LiZnP (P4/nmm)
functional: PBEsol
cell volume V (Z = 2): 93.69 Å³
volume per atom: 15.61 Å³

KSr2Ti2OsO9 (P2_1/m)
functional: r2SCAN+U
volume of the conventional unit cell: 359.1 Å³
number of formula units Z: 2
volume per atom: 11.97 Å³

CsCl-type LuPd
functional: revPBE
volume of the unit cell (2 atoms): 41.88 Å³
volume per atom: 20.94 Å³

ScCu2N2I (P-6m2)
functional: r2SCAN
unit cell volume (Z = 1): 87.12 Å³
volume per atom: 14.52 Å³

Ba3In2Zn (P4/mmm)
functional: r2SCAN
volume of the conventional unit cell: 222.7 Å³
number of formula units Z: 1

ReCl3 (R-3m)
functional: r2SCAN
cell volume V (hexagonal axes, Z = 18): 1993 Å³

BaZrTe3 (Pnma)
functional: r2SCAN
unit cell volume: 702.2 Å³
number of atoms in the cell: 20

TiFeSi2 (Pbam)
functional: r2SCAN
cell volume (48 atoms): 614.4 Å³

Ta2TiSi3C6 (P3m1)
functional: PBEsol
unit-cell volume: 143.3 Å³
number of formula units Z: 1

Sr3Mg2Cu2P4 (P-3m1)
functional: PBE
cell volume V: 242.3 Å³
number of atoms in the cell: 11

CaLaAu2 (Amm2)
functional: r2SCAN
volume of the conventional unit cell (Z = 2): 211.9 Å³

ZnAu2Sn (Fm-3m)
functional: PBEsol
cell volume V: 295.2 Å³
number of atoms in the cell: 16

ZrMoTe4 (P2_1/m)
functional: rVV10
unit-cell volume: 345.4 Å³
number of formula units Z: 2
volume per atom: 28.78 Å³

Ta6CuAu (P4/mmm)
functional: r2SCAN
unit-cell volume (16 atoms): 274.7 Å³

SrAgBiSe3 (P2_1/m)
functional: SevenNet-0+D3(BJ) (machine-learned potential)
cell volume (Z = 2): 317.5 Å³

Cr3Si-type V3Ge
functional: PET-OMAD-S (machine-learned potential)
volume of the conventional unit cell (Z = 2): 104.0 Å³

NaIn4I5 (R-3m)
functional: r2SCAN
cell volume V (hexagonal axes, Z = 3): 1224 Å³
volume per atom: 40.80 Å³

InP (indium monophosphide) (P6_3/mmc)
functional: PET-OMat-S (machine-learned potential)
unit-cell volume (Z = 2): 86.58 Å³
volume per atom: 21.65 Å³

Sr2FeSbO6 (C2/m)
functional: r2SCAN
cell volume V: 249.2 Å³
number of formula units Z: 2
volume per atom: 12.46 Å³

ilmenite-type sodium metaniobate (R-3)
functional: PBEsol
unit-cell volume (hexagonal axes, Z = 6): 384.0 Å³
volume per atom: 12.80 Å³

IrRuNi2Si4 (Pm)
functional: PBEsol
conventional cell volume (Z = 1): 102.2 Å³
volume per atom: 12.78 Å³

YTaO4 (yttrium orthotantalate) (P-4m2)
functional: PBEsol
volume of the conventional unit cell (6 atoms): 67.36 Å³
volume per atom: 11.23 Å³

Zr4Pd2N (Fd-3m)
functional: r2SCAN
unit-cell volume: 1947 Å³
number of formula units Z: 16

BaIrSiO6 (P312)
functional: MACE-MPA-0 (machine-learned potential)
unit-cell volume (Z = 1): 129.6 Å³